Computed values

formula, space group, functional, energy of formation [eV per atom]
Bi₂RuO₅, P2₁/c, r2SCAN+rVV10, -1.25